First-principles data

r2SCAN+U gives RbNa2CeCl6 [R3] a field gradient Vzz (Rb) of 2.44 ×10²¹ V/m², a field gradient's asymmetry (Rb) of 0.00, a quadrupole coupling size (Rb) of 7.89 MHz and a highest NQR line (Rb) of 3.95 MHz. r2SCAN+rVV10 predicts that the (011) face of Ho2PoS2 [#71] has a surface energy of 0.53 J/m². DFT (PBEsol) predicts that SnRuU [#189] has a volume of 19.9 Å³ per atom. r2SCAN meta-GGA gives VAg3O4 [#218] a distance to the next valence band of 0.40 eV. HSE06 hybrid DFT predicts that Hg4C4PN7 [#1] has a hole mass (harmonic mean over directions) of 0.975 m_e. r2SCAN meta-GGA predicts that ZnCaO2 [#152] (remark: has imaginary modes) has a most imaginary phonon frequency of -22 cm-1, a highest phonon frequency of 632 cm-1 and a highest longitudinal phonon frequency at gamma of 631 cm-1. r2SCAN+U gives VCrSr2O6 [#225] a rms displacement along one axis at 298 K (Sr) of 0.077 Å, a rms displacement along one axis at 298 K (Cr) of 0.052 Å, a rms displacement along one axis at 298 K (V) of 0.058 Å and a rms displacement along one axis at 298 K (O) of 0.080 Å. r2SCAN+rVV10 gives NiCe6Br10 [#2] a net moment of 0.00 μB per atom.